| Compound | Space group | Method | Result |
|---|---|---|---|
| BaMg2Au2Ga2 | R-3m | r2SCAN meta-GGA | Ga 4p orbital occupancy per atom 3.0; barycentre of the filled part of the Ga 4p band referenced to the Fermi energy -2.36 eV |
| Zr3Ru4Zn | P4/mmm, No. 123 | r2SCAN meta-GGA | Zr 4d orbital occupancy per atom 2.9; barycentre of the filled part of the Zr 4d band referenced to the Fermi energy -2.53 eV; Ru 4d orbital occupancy per atom 7.5; barycentre of the filled part of the Ru 4d band referenced to the Fermi energy -2.17 eV; Zn 3d orbital occupancy per atom 9.9; barycentre of the filled part of the Zn 3d band referenced to the Fermi energy -6.84 eV |
| cotunnite (PbCl2) | Pnma | r2SCAN+rVV10 | Pb 6s orbital occupancy per atom 2.0; DOS-weighted average of E − E_VBM over occupied Pb 6s states -5.91 eV; Pb 6p orbital occupancy per atom 1.2; Cl 3p orbital occupancy per atom 5.5; DOS-weighted average of E − E_VBM over occupied Cl 3p states -1.70 eV |
| TlNiRu2O8 | C2/m | r2SCAN+U | Ru 4d orbital occupancy per atom 5.4; barycentre of the filled part of the Ru 4d band referenced to the Fermi energy -6.28 eV; O 2p orbital occupancy per atom 4.7; barycentre of the filled part of the O 2p band referenced to the Fermi energy -4.37 eV |
| Y6GeAs2Te3 | C2/m, No. 12 | r2SCAN+rVV10 | Y 4d orbital occupancy per atom 2.0; Ge 4s orbital occupancy per atom 1.3; barycentre of the filled part of the Ge 4s band referenced to the Fermi energy -8.44 eV; Ge 4p orbital occupancy per atom 3.3; barycentre of the filled part of the Ge 4p band referenced to the Fermi energy -1.96 eV; As 4s orbital occupancy per atom 1.5 |
| PuSeF | P2_1/m, No. 11 | r2SCAN meta-GGA | F 2p orbital occupancy per atom 5.5; DOS-weighted average of E − E_VBM over occupied F 2p states -6.64 eV |
| Cs4GeSb2Cl12 | R-3m, No. 166 | r2SCAN+rVV10 | Cs 5p orbital occupancy per atom 6.0; DOS-weighted average of E − E_VBM over occupied Cs 5p states -8.16 eV; Ge 4s orbital occupancy per atom 1.9; DOS-weighted average of E − E_VBM over occupied Ge 4s states -6.48 eV; Ge 4p orbital occupancy per atom 1.6; Sb 5s orbital occupancy per atom 1.9 |
| ordered TlTe0.5S1.5 | Pnma, No. 62 | r2SCAN+rVV10 | Tl 6s orbital occupancy per atom 1.9; DOS-weighted average of E − E_VBM over occupied Tl 6s states -4.31 eV; Tl 6p orbital occupancy per atom 1.0; Te 5s orbital occupancy per atom 1.8; DOS-weighted average of E − E_VBM over occupied Te 5s states -12.02 eV; Te 5p orbital occupancy per atom 3.2 |
| Y4ZnTe | Pnma, No. 62 | r2SCAN meta-GGA | Y 4d orbital occupancy per atom 2.2; barycentre of the filled part of the Y 4d band referenced to the Fermi energy -1.39 eV; Zn 3d orbital occupancy per atom 9.9; barycentre of the filled part of the Zn 3d band referenced to the Fermi energy -7.17 eV; Te 5s orbital occupancy per atom 1.6; barycentre of the filled part of the Te 5s band referenced to the Fermi energy -12.46 eV |
| Hg2SeAt | C2, No. 5 | r2SCAN+rVV10 | Hg 5d orbital occupancy per atom 9.9; DOS-weighted average of E − E_VBM over occupied Hg 5d states -6.53 eV; Se 4p orbital occupancy per atom 4.8; DOS-weighted average of E − E_VBM over occupied Se 4p states -2.68 eV; At 6p orbital occupancy per atom 5.5; DOS-weighted average of E − E_VBM over occupied At 6p states -1.58 eV |
| Rh2PdIn4 | I4/mmm | r2SCAN meta-GGA | Rh 4d orbital occupancy per atom 8.5; barycentre of the filled part of the Rh 4d band referenced to the Fermi energy -2.52 eV; Pd 4d orbital occupancy per atom 9.4; barycentre of the filled part of the Pd 4d band referenced to the Fermi energy -3.62 eV; In 5s orbital occupancy per atom 1.0; barycentre of the filled part of the In 5s band referenced to the Fermi energy -6.66 eV |
| La2MgRh4Bi3 | P-4m2, No. 115 | r2SCAN meta-GGA | Bi 6s orbital occupancy per atom 1.6; barycentre of the filled part of the Bi 6s band referenced to the Fermi energy -11.70 eV; Bi 6p orbital occupancy per atom 3.4; barycentre of the filled part of the Bi 6p band referenced to the Fermi energy -3.65 eV |
| SrCu3Ag2 | P6/mmm | r2SCAN meta-GGA | Cu 3d orbital occupancy per atom 9.8; barycentre of the filled part of the Cu 3d band referenced to the Fermi energy -2.75 eV; Ag 4d orbital occupancy per atom 9.9; barycentre of the filled part of the Ag 4d band referenced to the Fermi energy -5.44 eV |
| Na2HfTeO6 | R-3 | r2SCAN meta-GGA | O 2p orbital occupancy per atom 5.1; DOS-weighted average of E − E_VBM over occupied O 2p states -2.11 eV |
| C7H11NO4S | P-1 | r2SCAN+rVV10 | C 2p orbital occupancy per atom 2.9; DOS-weighted average of E − E_VBM over occupied C 2p states -4.18 eV; H 1s orbital occupancy per atom 0.6; DOS-weighted average of E − E_VBM over occupied H 1s states -5.68 eV; O 2p orbital occupancy per atom 4.9; DOS-weighted average of E − E_VBM over occupied O 2p states -3.08 eV |
| BiSb4S8 | F-43m, No. 216 | r2SCAN+rVV10 | Bi 6s orbital occupancy per atom 1.9; barycentre of the filled part of the Bi 6s band referenced to the Fermi energy -10.59 eV; Bi 6p orbital occupancy per atom 2.2; Sb 5s orbital occupancy per atom 1.9; barycentre of the filled part of the Sb 5s band referenced to the Fermi energy -8.15 eV; Sb 5p orbital occupancy per atom 2.3 |